Calculated properties

With r²SCAN, we obtain for Ni3CoY4 [Pmm2] a nearest-neighbour bond length d(Co–Ni) of 2.41 Å, a shortest Ni–Ni bond length of 2.44 Å, a nearest-neighbour bond length d(Y–Ni) of 2.85 Å and a nearest-neighbour bond length d(Y–Co) of 2.89 Å. Calculations on PtCa3Ba [Pmn21] with r2SCAN+rVV10 yield a nearest-neighbour bond length d(Ca–Pt) of 2.76 Å and a nearest-neighbour bond length d(Ba–Pt) of 3.01 Å. Calculations on AlRu5Sc6 [Immm] with r²SCAN yield a nearest-neighbour bond length d(Sc–Ru) of 2.73 Å and a nearest-neighbour bond length d(Sc–Al) of 2.86 Å. Calculations on InAuZr2 [P4/mmm] with r²SCAN yield a nearest-neighbour bond length d(Zr–Au) of 2.97 Å and a shortest In–In bond length of 3.14 Å. With r2SCAN+U+rVV10, we obtain for CrK3Br6 [P21/c] a nearest-neighbour bond length d(Cr–Br) of 2.52 Å and a nearest-neighbour bond length d(K–Br) of 3.13 Å. Calculations on TiCoNiGe [I-4m2] with r²SCAN yield a nearest-neighbour bond length d(Co–Ge) of 2.54 Å, a nearest-neighbour bond length d(Ti–Co) of 2.54 Å and a nearest-neighbour bond length d(Ti–Ni) of 2.54 Å. With r2SCAN+rVV10, we obtain for C13H9N5O2 [P-1] a nearest-neighbour bond length d(C–H) of 1.08 Å, a nearest-neighbour bond length d(O–N) of 1.23 Å, a shortest N–N bond length of 1.30 Å and a nearest-neighbour bond length d(C–N) of 1.33 Å. With r2SCAN+rVV10, we obtain for SnBi4Se7 [P-3m1] a nearest-neighbour bond length d(Bi–Se) of 2.85 Å and a nearest-neighbour bond length d(Sn–Se) of 2.97 Å. With r2SCAN+U, we obtain for UCrYO6 [P-31c] a nearest-neighbour bond length d(Cr–O) of 1.99 Å, a nearest-neighbour bond length d(U–O) of 2.08 Å and a nearest-neighbour bond length d(Y–O) of 2.30 Å. Calculations on ordered Ba0.5Sr0.5NpO3 [Cmmm] with r2SCAN+U yield a nearest-neighbour bond length d(Np–O) of 2.23 Å, a nearest-neighbour bond length d(Sr–O) of 2.72 Å and a nearest-neighbour bond length d(Ba–O) of 2.75 Å. With r2SCAN+rVV10, we obtain for InBaKAs2 [C2/m] a nearest-neighbour bond length d(In–As) of 2.67 Å, a nearest-neighbour bond length d(K–As) of 3.20 Å and a nearest-neighbour bond length d(Ba–As) of 3.22 Å. Calculations on Ga2Au3Ca [P63/mmc] with r²SCAN yield a nearest-neighbour bond length d(Au–Ga) of 2.59 Å and a nearest-neighbour bond length d(Ca–Au) of 3.18 Å.